| compound | method | remark | inverse interface capacitance 1/C_i (ions frozen) [m²/F] | frozen-ion interfacial contribution to the equivalent oxide thickness [Å] |
|---|---|---|---|---|
| P42/nmc HfO2(100), distorted by relaxation, on P42/mnm RuO2(100) | r²SCAN+rVV10 | an idealized interface; this method failed its lab check | 2.7 | 0.9 |